- rhombohedral Li₃BiTe₃ in R3̄, no. 148: r2SCAN+rVV10 K_0 29 GPa
- Ca4CrTiV2O12 in P-1: r2SCAN+U K_0 190 GPa
- hexagonal Sc₂Mn₁₂Si₇ in P6̄, no. 174: r²SCAN K_0 88 GPa
- tetragonal LaPtSi in I4₁md, no. 109: r²SCAN K_0 115 GPa
- tetragonal ZrMn₂FeIr₄Ga₂ in P4/mmm, no. 123: r²SCAN K_0 195 GPa
- hexagonal LiMnO₄·3H₂O in P6₃mc, no. 186: r2SCAN+rVV10 K_0 28 GPa
- tetragonal Ru₂NbIn in P4/mmm, no. 123: r²SCAN K_0 212 GPa
- trigonal K₂Ba₃Ta₂W₂O₁₅ in P3̄m1, no. 164: r²SCAN K_0 131 GPa